Compound	Symmetry	Case	Functional	Remark	Result	measured
gallium monoarsenide	-	migration of the aluminum interstitial, +1 charge state	r2SCAN	-	migration barrier (in all three dimensions) 1.45 eV	-
tetragonal CoFeScB2	I-4m2	-	r2SCAN	-	site moments (Fe) 2.09 μB; site moments (Co) 0.75 μB; site moments (B) -0.07 μB	-
monoclinic Sc6AsP2Sb3	C2/m	-	optB88-vdW	-	density of states within about 0.4 eV of the Fermi level 0.245 states/eV per atom	-
monoclinic Th5LaCs2O11N	Pm	-	HSE06	-	computed band gap with spin-orbit coupling 3.03 eV; density 8.40 g/cm³; energy above competing phases 73 meV/atom	-
monoclinic Ag2Ba4AsP	P2/m	-	r2SCAN	-	lowest optical phonon at the zone centre (negative if imaginary) 29.52 cm⁻¹; mean lattice thermal conductivity at 300 K 0.861 W/(m K); mean lattice thermal conductivity at 300 K with a single isotope of each element 0.862 W/(m K)	-
amorphous Sb39As18Te43	-	-	r²SCAN with HSE06's shift	a learned potential made the glass	refractive index at 1550 nm 5.105	-
monoclinic Ga2InBa2As4	C2/m	-	r²SCAN+rVV10	-	resistivity times mean free path along worst axis 103 ×10⁻¹⁶ Ω m²	-
tetragonal CoHf2N2	I4/mmm	-	PBEsol+SOC	doubtful	net moment 0.04 μB per atom	-
orthorhombic Ba4CaCu2O9C	Amm2	-	r2SCAN	-	static permittivity 14.5	-
I-42d AgInS2 (110)/I-42d MgSiAs2 (110) interface	-	-	r²SCAN+rVV10	not checked against measurements	valence offset (film less substrate) -0.30 eV; conduction offset (film less substrate) -0.96 eV	-
tetragonal CoZr2	I4/mcm	-	HSEsol	-	lattice constant a 6.281 Å; lattice constant c 5.669 Å	a = 6.363, c = 5.469 Å (CuAl2 type, single crystal, single-crystal X-ray diffraction)
tetragonal Be2GeSiP4	I-4	(123) face	r²SCAN+rVV10	may be polar	surface energy 1.50 J/m²	-
rhombohedral TaFeCa2O6	R3	-	r²SCAN+U+rVV10	-	energy of formation -3.00 eV per atom	-
BaSr3SeTe3	Amm2	+2% biaxial strain in the (010) plane	HSE06	-	computed band gap 2.54 eV	-
hexagonal Zn9Ni6YCa2	P6/mmm	-	r2SCAN	-	volume 15.3 Å³ per atom	-
Mn4AuC2As	P-6m2	-	r2SCAN	-	log moment slope with log volume 1.10; hydrostatic bulk modulus 165 GPa	-
monoclinic Y4N2Te3	C2/m	-	r²SCAN+rVV10	-	electron density of states mass 0.80 m_e; effective density of conduction states at 300 K 1.8e+19 per cm³; distance to the next conduction band 1.15 eV; hole mass 0.32 m_e; hole density of states mass 0.99 m_e; effective density of valence states at 300 K 2.5e+19 per cm³	-
Fd-3m ZrW2 (111) on top of P42/mnm TiO2 (101)	-	-	r²SCAN+rVV10 with HSE06 band edges	this method failed a lab check: a barrier's change between two metals on one substrate	electron barrier 0.41 eV; hole barrier 2.96 eV	-
monoclinic GaSrSbO5	C2/c	-	r2SCAN	elastically unstable	elastic constant (C11) 173 GPa; elastic constant (C12) 71.1 GPa; elastic constant (C13) 73.1 GPa; elastic constant (C22) 260 GPa; elastic constant (C23) 89.5 GPa; elastic constant (C33) 226 GPa	-
monoclinic C5H12CdCl3N	Cc	-	r²SCAN+rVV10	-	distance to the next valence band 0.00 eV	-
orthorhombic lithium manganese dioxide	Fddd	cadmium incorporated on the lithium sublattice (CdLi), 1 out of 8	PBEsol+U+SOC	-	net spin moment of the cell 1 μB; largest spin moment on one atom 4.570 μB; largest orbital moment on one atom, in size 0.006 μB	-
Os (10-10) contact to Bi2Se3 monolayer	-	-	r²SCAN+rVV10	the sheet didn't stay whole	unrelaxed work of separation 3.413 J/m²; spacing 2.017 Å; work function of the contact 5.174 eV; change of vacuum level on adding the sheet -0.052 eV	-
cubic Zn2CuLa	F-43m	-	r2SCAN	-	absorption of a small sphere in water (400 to 700 nm) 20 μm²/μm³; absorption of a small sphere in water (700 to 1350 nm) 3.7 μm²/μm³	-
hexagonal Zn2Ca2SiGe	P-6m2	neutral vacant germanium site (VGe), 24 atoms per supercell, pure elements as reference	PBEsol	-	defect formation energy 2.21 eV	-
monoclinic LaKGeSe4	P21	-	r²SCAN+rVV10	-	mean Bader charge (K) 0.84 e; mean Bader charge (La) 1.87 e; mean Bader charge (Ge) 1.00 e; mean Bader charge (Se) -0.93 e	-
rhombohedral Ti4AgS8	R-3m	-	r2SCAN	-	states at the Fermi level 0.48 per eV per atom	-
cubic Re3Cs3S4I4	Fm-3m	-	r2SCAN	-	r2SCAN gap without the coupling 2.70 eV	-
hexagonal PdVGe	P-62m	-	PBEsol	not the ground state; without LO-TO splitting	top optical phonon 279 cm⁻¹	-
monoclinic Pt2SnS2Te3Se	Cm	-	HSE06+D3(BJ)	doubtful: it relaxed to a cell whose proportions differ from the given one's by over 8%	computed band gap 0.00 eV	-
triclinic AgSb	P-1	-	r2SCAN	-	resistivity times mean free path along worst axis 55.8 ×10⁻¹⁶ Ω m²	-
tetragonal In2Cu2PdPtZr2	P-4m2	neutral antisite zirconium on the platinum sublattice (ZrPt), 32 atoms per supercell, pure elements as reference	r2SCAN	-	defect formation energy 3.45 eV	-
monoclinic Al4Zn2Sc3	C2/m	-	r2SCAN	-	elastic constant (C44) 79.9 GPa; elastic constant (C55) 60.4 GPa; elastic constant (C66) 77.9 GPa; elastic constant (C15) -13.1 GPa; elastic constant (C25) 1.6 GPa; elastic constant (C35) -20.3 GPa	-